Calculated properties

Within r2SCAN+rVV10, Cs2RbK3H6 in C2/m is found to have a unit cell volume (24 atoms) of 616.3 Å³.

Within PET-MAD-S 1.6 (machine-learned potential), Nb4N3 in R-3m is found to have a unit-cell volume (hexagonal axes) of 253.9 Å³, a number of formula units Z of 3 and a volume per atom of 12.09 Å³.

Within r2SCAN+rVV10, tetragonal AlGaAg$_{2}$Te$_{4}$ in I$\bar{4}$, tetragonal is found to have a volume of the conventional unit cell of 483.2 Å³, a number of formula units Z of 2 and a volume per atom of 30.20 Å³.

Within revPBE0, orthorhombic VSnHf$_{2}$O$_{8}$ in Cmm2, orthorhombic is found to have a volume of the unit cell (24 atoms) of 283.8 Å³ and a volume per atom of 11.83 Å³.